First-principles data

compound	symmetry	method	result
AlB2-type terbium diboride	-	MS2	unit cell volume 35.82 Å³; number of atoms in the cell 3
CrAgGe2	P21, No. 4	r2SCAN	unit cell volume (8 atoms) 135.7 Å³
CdHgSTe	R3m, No. 160	PBEsol	unit cell volume (hexagonal axes, 12 atoms) 354.5 Å³
W2Pt2AgAu	Imma, No. 74	PBEsol	unit cell volume (Z = 4) 378.1 Å³; volume per atom 15.76 Å³
RbZr2PCl6	P4/mmm, No. 123	PBEsol	unit cell volume 247.5 Å³; number of atoms in the cell 10; volume per atom 24.75 Å³
Mg2Zn2STe2Se	Pm	HSE06	unit cell volume 215.8 Å³; number of formula units Z 1
Bi3AsO6	P21/m	r2SCAN	unit cell volume (Z = 2) 333.6 Å³; volume per atom 16.68 Å³
TiNbWAl9	Fmm2, No. 42	HSEsol	unit cell volume 723.7 Å³; number of atoms in the cell 48; volume per atom 15.08 Å³